Calculations on CaGa2P2O7 (R32) with DFT-HSE06 yield a conventional cell volume (hexagonal axes, Z = 3) of 534.1 Å³.
Calculations on CdMgO2 (I-42d) with DFT (LDA) yield a conventional cell volume (16 atoms) of 212.7 Å³ and a volume per atom of 13.29 Å³.
With DFT-HSE06, we obtain for AlCo4GeMn2 (R-3m) (remark: doubtful) a conventional cell volume (hexagonal axes) of 315.3 Å³, a number of atoms in the cell of 24 and a volume per atom of 13.14 Å³.
With DFT-r2SCAN, we obtain for Cs2Ge2O15Rb2Si2Ta2 (C2) a conventional cell volume (Z = 2) of 842.0 Å³ and a volume per atom of 16.84 Å³.
With DFT-PBE, we obtain for AlAsMn2 (P21) a conventional cell volume (8 atoms) of 107.0 Å³ and a volume per atom of 13.38 Å³.
With DFT-PBEsol, we obtain for theta-CuGa2 (P4/mmm) a conventional cell volume (Z = 1) of 44.79 Å³ and a volume per atom of 14.93 Å³.
Calculations on Ga3O6Sc (Ia-3) with DFT-r2SCAN yield a conventional cell volume of 834.4 Å³ and a number of atoms in the cell of 80.
With DFT-r2SCAN, we obtain for Mn2NaSbTe (I41md) a conventional cell volume (20 atoms) of 552.4 Å³.
Calculations on Ge7Si (R3m) with r2SCANh+SOC yield a conventional cell volume (hexagonal axes) of 534.4 Å³ and a number of formula units Z of 3.
Calculations on Rb6O2Te (P4/mmm) with DFT-r2SCAN yield a conventional cell volume of 354.2 Å³, a number of atoms in the cell of 9 and a volume per atom of 39.36 Å³.
Calculations on indium oxychloride (Pmmn) with r2SCAN+D3(BJ) yield a conventional cell volume (Z = 2) of 116.9 Å³.
Calculations on In4O12ScY3 (R3) with DFT-PBE yield a conventional cell volume (hexagonal axes) of 817.2 Å³ and a number of formula units Z of 3.
Calculations on As2BaMnO2SrZn2 (I4mm) with DFT-r2SCAN yield a conventional cell volume of 334.1 Å³, a number of formula units Z of 2 and a volume per atom of 18.56 Å³.
With vdW-DF3-opt2, we obtain for As2BGa (R3m) a conventional cell volume (hexagonal axes, Z = 6) of 440.6 Å³.
Calculations on V2F7 (C2/c) with r2SCAN+U yield a conventional cell volume (36 atoms) of 514.4 Å³ and a volume per atom of 14.29 Å³.
Calculations on BeTe2Zn (P3m1) with DFT-PBEsol yield a conventional cell volume of 99.92 Å³ and a number of atoms in the cell of 4.
With TM, we obtain for Cd2Be2SSe3 (P3m1) a conventional cell volume of 171.7 Å³ and a number of formula units Z of 1.
With DFT-PBEsol, we obtain for AlInLi2S4 (I-4) a conventional cell volume of 335.0 Å³ and a number of formula units Z of 2.
Calculations on La3PSSe (C2) with DFT-HSE06 yield a conventional cell volume of 323.1 Å³ and a number of atoms in the cell of 12.
Calculations on Nb2Ni3S8 (Pbam) with DFT-r2SCAN yield a conventional cell volume of 491.9 Å³, a number of formula units Z of 2 and a volume per atom of 18.92 Å³.
Calculations on In36ReSe17Te18 (P3m1) with r2SCAN+rVV10 yield a conventional cell volume of 2287 Å³ and a number of atoms in the cell of 72.
Calculations on zinc-blende boron phosphide with SOGGA yield a conventional cell volume of 91.74 Å³, a number of atoms in the cell of 8 and a volume per atom of 11.47 Å³.
With DFT-r2SCAN, we obtain for Co2Fe3Mn3Zr4 (P-6m2) a conventional cell volume of 185.5 Å³ and a number of formula units Z of 1.
With PET-OMat-S (machine-learned potential), we obtain for AlCoTeSe (P3m1) a conventional cell volume (4 atoms) of 77.93 Å³.
Calculations on In3Te (Imma) with r2SCAN+rVV10 yield a conventional cell volume of 454.2 Å³ and a number of formula units Z of 4.
Calculations on Bi4La2Mg3 (P-3m1) with r2SCAN+rVV10 yield a conventional cell volume of 596.5 Å³, a number of atoms in the cell of 18 and a volume per atom of 33.14 Å³.
Calculations on Cd2GaLiS4 (I-42m) with r2SCAN+D4 yield a conventional cell volume of 358.5 Å³ and a number of atoms in the cell of 16.
Calculations on RbLi7O4 (P-43m) with DFT-HSE06 yield a conventional cell volume of 126.4 Å³, a number of atoms in the cell of 12 and a volume per atom of 10.53 Å³.
Calculations on AlCr3Li4O8 (C2) with PBE+U yield a conventional cell volume of 286.7 Å³, a number of formula units Z of 2 and a volume per atom of 8.960 Å³.
With DFT-PBEsol, we obtain for CrRh2 (Cmcm) a conventional cell volume of 153.0 Å³, a number of formula units Z of 4 and a volume per atom of 12.75 Å³.
Calculations on Al4Se3S (Cm) with DFT (LDA) yield a conventional cell volume of 371.0 Å³ and a number of atoms in the cell of 16.
With r2SCAN+D4, we obtain for C8H8N2O2 (C2/c) a conventional cell volume (80 atoms) of 709.6 Å³ and a volume per atom of 8.870 Å³.